| Crystal | Symmetry | Case | Functional | Remark | Seebeck coefficient at 900 K and a carrier concentration of 1e+18 cm⁻³ [μV K⁻¹] | Seebeck coefficient at 900 K and a carrier concentration of 1e+19 cm⁻³ [μV K⁻¹] | Seebeck coefficient at 900 K and a carrier concentration of 1e+20 cm⁻³ [μV K⁻¹] | Seebeck coefficient at 900 K and a carrier concentration of 1e+21 cm⁻³ [μV K⁻¹] |
|---|---|---|---|---|---|---|---|---|
| sulvanite-type Cu3TaSe4 | - | p-type conduction | HSE06+SOC | - | 712 | 514 | 319 | 145 |
| C10H14CuIS2 | C2/m, no. 12 | p-type conduction | r²SCAN+SOC | The holes are so heavy that they may hop rather than move in bands, which the calculation assumes | 757 | 559 | 360 | 160 |
| cubic SiP2 | - | p-type conduction | r²SCAN+SOC | The undoped crystal's own electrons and holes change the coefficient by 10 μV/K or more up to 10²¹ per cm³ at 300 K, up to 10²¹ at 600 K and up to 10²¹ at 900 K, and the second set's often at heavier doping and lower temperature too. Those values hang on the overlap, and on giving electrons and holes the same relaxation time. r2SCAN can close a real gap. HSE06 gives these bands no gap | 14 | 14 | 15 | 20 |
| IrSbS4 | C2/m, no. 12 | p-type conduction | r²SCAN+SOC | The undoped crystal's own electrons and holes change the coefficient by 10 μV/K or more up to 10¹⁸ per cm³ at 900 K, and the second set's often at heavier doping and lower temperature too. Those values hang on the gap, and on giving electrons and holes the same relaxation time. r2SCAN usually makes a gap too narrow. HSE06 gives these bands a gap of 1.78 eV | 669 | 595 | 399 | 202 |
| LaY3Sc4O12 (lanthanum yttrium scandium oxide) | Pm, no. 6 | n-type conduction | r²SCAN+SOC | - | -782 | -584 | -386 | -193 |
| BaPdF4 (barium palladium fluoride) | I4/mcm, no. 140 | p-type conduction | r²SCAN+SOC | The undoped crystal's own electrons and holes change the coefficient by 10 μV/K or more up to 10¹⁸ per cm³ at 900 K, and the second set's often at heavier doping and lower temperature too. Those values hang on the gap, and on giving electrons and holes the same relaxation time. r2SCAN usually makes a gap too narrow. HSE06 gives these bands a gap of 3.75 eV; The holes are so heavy that they may hop rather than move in bands, which the calculation assumes | 838 | 653 | 454 | 253 |
| Ag5VS4F2 | Amm2 | holes | r²SCAN+SOC | The undoped crystal's own electrons and holes change the coefficient by 10 μV/K or more up to 10¹⁹ per cm³ at 600 K and up to 10²⁰ at 900 K, and the second set's often at heavier doping and lower temperature too. Those values hang on the gap, and on giving electrons and holes the same relaxation time. r2SCAN usually makes a gap too narrow. HSE06 gives these bands a gap of 1.10 eV | 30 | 107 | 323 | 175 |
| Ba2ScSbO6 | Fm-3m | electrons | r²SCAN+SOC | - | -664 | -466 | -272 | -107 |